Simulation summary

Compound  Space group  Method  Result
Y2NS  R3m  r2SCAN meta-GGA  energy above the convex hull 67 meV per atom; cohesive energy (E<sub>coh</sub>) 6.04 eV per atom; N(E<sub>F</sub>) 0.26 per eV per atom; γ<sub>band</sub> 2.44 mJ/(mol K²); ρ 5.16 g cm⁻³
Sn<sub>4</sub>Au<sub>3</sub>Ba<sub>2</sub>As  P-4m2  r2SCAN meta-GGA  energy above the convex hull 39 meV per atom; cohesive energy (E<sub>coh</sub>) 3.63 eV per atom; N(E<sub>F</sub>) 0.39 per eV per atom; γ<sub>band</sub> 9.2 mJ/(mol K²); ρ 8.80 g cm⁻³; heat of formation with spin-orbit effects included -0.616 eV per atom
HgIBr<sub>3</sub>  C2/m  r2SCAN+rVV10  energy above the convex hull 100 meV per atom; cohesive energy (E<sub>coh</sub>) 1.58 eV per atom; N(E<sub>F</sub>) 0.11 per eV per atom; γ<sub>band</sub> 1.25 mJ/(mol K²); ρ 4.96 g cm⁻³; heat of formation with spin-orbit effects included -0.257 eV per atom
LaScAu2Ga2  P-3m1  r2SCAN meta-GGA  energy above the convex hull 0.0 meV per atom; cohesive energy (E<sub>coh</sub>) 4.28 eV per atom; N(E<sub>F</sub>) 0.34 per eV per atom; γ<sub>band</sub> 4.80 mJ/(mol K²); ρ 9.43 g cm⁻³; heat of formation with spin-orbit effects included -0.900 eV per atom
Sc6InS3  P21/m  r2SCAN meta-GGA  energy above the convex hull 94 meV per atom; cohesive energy (E<sub>coh</sub>) 4.88 eV per atom; N(E<sub>F</sub>) 0.57 per eV per atom; γ<sub>band</sub> 13.3 mJ/(mol K²); ρ 3.86 g cm⁻³
Rb4IrSbCl12  P4/mmm  r2SCAN+rVV10  energy above the convex hull 0.0 meV per atom; cohesive energy (E<sub>coh</sub>) 3.23 eV per atom; N(E<sub>F</sub>) 0.23 per eV per atom; γ<sub>band</sub> 9.7 mJ/(mol K²); ρ 3.70 g cm⁻³; heat of formation with spin-orbit effects included -1.602 eV per atom
Pt<sub>5</sub>ZrMg<sub>4</sub>  P4/mmm  r2SCAN meta-GGA  energy above the convex hull 42 meV per atom; cohesive energy (E<sub>coh</sub>) 5.02 eV per atom; N(E<sub>F</sub>) 0.35 per eV per atom; γ<sub>band</sub> 8.3 mJ/(mol K²); ρ 12.07 g cm⁻³; heat of formation with spin-orbit effects included -0.894 eV per atom
Zn<sub>2</sub>MgSc  P6<sub>3</sub>/mmc  r2SCAN meta-GGA  energy above the convex hull 36 meV per atom; cohesive energy (E<sub>coh</sub>) 2.46 eV per atom; N(E<sub>F</sub>) 0.34 per eV per atom; γ<sub>band</sub> 3.24 mJ/(mol K²); ρ 4.60 g cm⁻³
SnInPtCa  Amm2  r2SCAN meta-GGA  energy above the convex hull 0.0 meV per atom; cohesive energy (E<sub>coh</sub>) 4.17 eV per atom; N(E<sub>F</sub>) 0.30 per eV per atom; γ<sub>band</sub> 2.80 mJ/(mol K²); ρ 8.59 g cm⁻³; heat of formation with spin-orbit effects included -0.801 eV per atom
Zr<sub>4</sub>Sb<sub>2</sub>AsP  P-3m1  r2SCAN meta-GGA  energy above the convex hull 2 meV per atom; cohesive energy (E<sub>coh</sub>) 5.47 eV per atom; N(E<sub>F</sub>) 0.27 per eV per atom; γ<sub>band</sub> 5.04 mJ/(mol K²); ρ 6.79 g cm⁻³; heat of formation with spin-orbit effects included -1.213 eV per atom
Ir<sub>2</sub>NiSc  P4/mmm  r2SCAN meta-GGA  energy above the convex hull 72 meV per atom; cohesive energy (E<sub>coh</sub>) 6.30 eV per atom; N(E<sub>F</sub>) 0.76 per eV per atom; γ<sub>band</sub> 7.20 mJ/(mol K²); ρ 14.26 g cm⁻³; heat of formation with spin-orbit effects included -0.564 eV per atom
ScTi  Pmmn  r2SCAN meta-GGA  energy above the convex hull 78 meV per atom; cohesive energy (E<sub>coh</sub>) 4.28 eV per atom; N(E<sub>F</sub>) 0.92 per eV per atom; γ<sub>band</sub> 4.32 mJ/(mol K²); ρ 3.69 g cm⁻³